* W$_{2}$ZnCuO$_{8}$ (space group P1, No. 1): r2SCAN+U unit-cell volume (12 atoms) 132.6 Å³
* NiVGe (space group P-6m2, No. 187): DFT-r2SCAN unit-cell volume 37.95 Å³, number of atoms in the cell 3, volume per atom 12.65 Å³
* Ga$_{3}$InP$_{3}$Sb (space group Pm, No. 6): DFT-PBEsol unit-cell volume 187.5 Å³, number of formula units Z 1, volume per atom 23.44 Å³
* AgTi$_{3}$ (space group Pm-3n, No. 223): EAM (force field) unit-cell volume 146.8 Å³, number of atoms in the cell 8
* Tl$_{3}$SeO$_{4}$F (space group I4/mcm, No. 140): DFT-r2SCAN unit-cell volume (36 atoms) 673.9 Å³
* PdPb4 (space group Ccce): MACE-MPA-0 (machine-learned potential) unit-cell volume (20 atoms) 571.7 Å³
* TiMoS$_{2}$Te$_{2}$ (space group P-6m2, No. 187): rev-vdW-DF2 unit-cell volume (Z = 1) 129.8 Å³
* Sc$_{3}$As$_{2}$Se (space group P-3m1, No. 164): PET-MAD-S 1.6 (machine-learned potential) unit-cell volume (Z = 1) 123.3 Å³